Simulation summary

At the r2SCAN meta-GGA level, Hf2ScYP4 in P2/m shows a formation enthalpy of -1.59 eV/atom.
At the r2SCAN meta-GGA level, Zr4Ge2CN in P-3m1 shows a volume-normalised absorption cross-section of a small spherical particle in water over 400–700 nm of 14 μm²/μm³ and a volume-normalised absorption cross-section of a small spherical particle in water over 700–1350 nm of 6.5 μm²/μm³.
According to a learned potential, amorphous As28Sb8Se35.2Te28.8 has a specific mass of 4.956 g cm⁻³ and an atomic density of 31.330 atoms/nm³.
According to HSE06 hybrid DFT, Zn3HgSe2Te2 in R3m has a CBM effective mass of 0.09 m0.
According to r2SCAN+D4, C3O6N8 in P2_12_12 has a bulk modulus B_0 of 12 GPa.
According to MGGAC, SbS2 in C2/m has a CBM effective mass of 0.40 m0.
At the r2SCAN meta-GGA level, MnSrCl4 in P2/m (remark: doubtful: it includes the strain energy of another functional's geometry) shows a formation enthalpy of -2.13 eV/atom.
At the r2SCAN meta-GGA level, ZnNi2Ti in Fm-3m shows a λ at the reflectance dip of 460 nm and a reflectivity at the bottom of the spectral dip of 47 %.